| formula | symmetry | case | theory | remark | highest zone-center phonon [cm⁻¹] |
|---|---|---|---|---|---|
| ferrous pseudobrookite (FeO₅Ti₂) | - | - | r2SCAN+U | without LO-TO splitting | 764 |
| Al₆N₅P | P31m | -2.4% biaxial strain in the (0001) plane | PBEsol | without LO-TO splitting | 754 |
| B2 Mo₀.₅W₀.₅ | Pm3̄m | - | PBEsol | without LO-TO splitting | 188 |
| CdF₄Rb₂ | I4/mmm | +1.6% biaxial strain in the (001) plane, other dimensions held | r2SCAN | without LO-TO splitting | 386 |
| AlCaIn₂Mn | P4/mmm | - | PBEsol | not the ground state; doubtful; without LO-TO splitting | 459 |
| Br₂ITl₃ | Immm | - | SevenNet-l3i5 (machine-learned potential) | without LO-TO splitting | 77 |
| AuCa₂P₂Pt | P6̄m2 | +4.5% biaxial strain in the (001) plane | r2SCAN | without LO-TO splitting | 298 |
| K₂Tl₃ | I4/mmm | - | PET-OMat-S (machine-learned potential) | without LO-TO splitting | 131 |
| Al₂InN₇Y₄ | R3m | - | r2SCAN | without LO-TO splitting | 666 |
| AlLa | Pm3̄m | - | r2SCAN | without LO-TO splitting | 191 |
| stannite-type CdCu₂SiTe₄ | - | +1% biaxial strain in the (110) plane | r2SCAN | without LO-TO splitting | 345 |
| Ba₂BrCIN₂ | Cm | at 3 GPa | r2SCAN | without LO-TO splitting | 2028 |